First-principles data

Sr3AuSn3Bi2 (space group P-62m) by r2SCAN+rVV10 => density of states at the Fermi level 0.47 per eV per atom
F-43m AgI(100) on P-4m2 HgCdTe2(001) [zincblende (100)] by r2SCAN+rVV10 => work of separation W_sep 0.99 J/m2, d_min across the interface 2.72 Å, interface dipole energy 0.30 eV
Y2GeO5 (yttrium oxyorthogermanate) (space group C2/c), holes in the valence band by HSE06 with spin–orbit coupling => maximum power factor per unit relaxation time (PF/τ) at 300 K 11 ×10¹⁰ W/(m K² s), maximum power factor per unit relaxation time (PF/τ) at 600 K 11 ×10¹⁰ W/(m K² s)
Co2PdGa3 (space group P4/mmm) by r2SCAN => d ln μ/d ln V of the magnetic moment μ 1.83, bulk modulus 172 GPa